Simulation summary

DFT-r2SCAN gives SrCaF₄ [R3̄m] an electron density of states mass of 0.54 m_e, an effective density of conduction states at 300 K of 1e+19 per cm³, a distance to the next conduction band of 2.21 eV, a hole mass of 3.5 m_e, a hole density of states mass of 9.3 m_e and an effective density of valence states at 300 K of 7.1e+20 per cm³.